Computed values

Task: estimate the SCAN result for trigonal I6Li2Te (P-31m, #162) (remark: doubtful: it includes the strain energy of another functional's geometry).
Answer: heat of formation -0.89 eV per atom

Task: estimate the SOGGA result for trigonal Ca2MnO2SSeZn (P3m1, #156) (remark: doubtful: it includes the strain energy of another functional's geometry).
Answer: heat of formation -1.72 eV per atom

Task: estimate the DFT-r2SCAN result for tetragonal InLa2Rh2 (P4/mbm, #127).
Answer: heat of formation -0.78 eV per atom

Task: estimate the MS-PBEl result for monoclinic Ag2S3SnTeZn (Cm, #8) (Cm-ordered, unlike-pair fraction 50%) (remark: doubtful: it includes the strain energy of another functional's geometry).
Answer: heat of formation -0.22 eV per atom

Task: estimate the r2SCAN+rVV10 result for orthorhombic Ga6LiSi (Imma, #74).
Answer: heat of formation -0.09 eV per atom

Q: What does optPBE-vdW give for monoclinic MoTa (C2/m, #12)?
A: The heat of formation is -0.16 eV per atom.

Task: estimate the DFT-r2SCAN result for tetragonal Bi4Ti5 (I4/m, #87).
Answer: heat of formation -0.26 eV per atom

Task: estimate the DFT-r2SCAN result for orthorhombic CHf3Si (Cmcm, #63).
Answer: heat of formation -0.88 eV per atom

Q: What does DFT-HSE06 give for monoclinic Ag2AuPd5 (P2/m, #10)?
A: The heat of formation is -0.09 eV per atom.

Q: What does DFT-r2SCAN give for hexagonal AuPd5Sn3 (P63/mcm, #193)?
A: The heat of formation is -0.44 eV per atom.

Q: What does r2SCAN+D3(BJ)-ATM give for Ba2ZnCd3O6 (C2)?
A: The heat of formation is -1.85 eV per atom.

Q: What does BEEF-vdW give for Pb3CdTe4 (Cmmm)?
A: The heat of formation is -0.38 eV per atom.

When As2O3 (P21/c) is measured, the formation enthalpy is -1309.6 kJ/mol for As4O6, or -1.3573 eV/atom (monoclinic, 298 K).
Q: What does optB88-vdW give for claudetite I (As2O3)?
A: The heat of formation is -1.32 eV per atom.

Q: What does DFT-r2SCAN give for orthorhombic BaCaF6La2O2 (Pmma, #51)?
A: The heat of formation is -4.16 eV per atom.

Task: estimate the DFT-r2SCAN result for tetragonal Ag4RuY5 (P4/mmm, #123).
Answer: heat of formation -0.34 eV per atom

Q: What does DFT-r2SCAN give for Ca3LaCr2Ti2O12 (P1)?
A: The heat of formation is -3.19 eV per atom.